Computed values

Ga₂FeSe₄ (P4̄2m)
functional: MACE-MPA-0 (machine-learned potential)
remark: not the ground state
unit cell volume: 171.9 Å³
number of atoms in the cell: 7
volume per atom: 24.55 Å³

MgZn2Se3 (Imm2)
functional: HSE
unit cell volume: 290.5 Å³
number of atoms in the cell: 12

Al₃Ta (Cmmm)
functional: optB88-vdW
unit cell volume (Z = 2): 132.1 Å³

ordered CdSe₀.₂₅Te₀.₇₅ (Pmm2)
functional: SevenNet-l3i5 (machine-learned potential)
unit cell volume (8 atoms): 277.9 Å³
volume per atom: 34.74 Å³